DFT results

1. S₂Sc₃ (R3̄m, no. 166): r²SCAN bulk modulus 87 GPa